First-principles data

Within r²SCAN, Sn3CuPd2 in R-3c is found to have a unit cell volume (hexagonal axes, Z = 6) of 708.8 Å³.
Within r²SCAN+rVV10, InCdPS in R3m, rhombohedral is found to have a unit cell volume (hexagonal axes) of 303.2 Å³, a number of atoms in the cell of 12 and a volume per atom of 25.27 Å³.
Within LDA, NbTaMo2 in Cmmm is found to have a unit cell volume of 127.4 Å³ and a number of formula units Z of 2.
Within PBEsol, KLaZr2Se6 in P4/mmm is found to have a unit cell volume (Z = 1) of 275.9 Å³.
Within r²SCAN, Ga5Zn4Ag in C2/m, monoclinic is found to have a unit cell volume of 334.6 Å³, a number of formula units Z of 2 and a volume per atom of 16.73 Å³.
Ga2STe2 in Imm2, orthorhombic was studied in PBEsol, where its unit cell volume equals 279.0 Å³ and its number of atoms in the cell equals 10.
Within mBEEF, HfZrInN in P-3m1 is found to have a unit cell volume (8 atoms) of 134.5 Å³.
Ir3Ti2La in P6/mmm, hexagonal was studied in r²SCAN, where its unit cell volume (6 atoms) equals 110.2 Å³.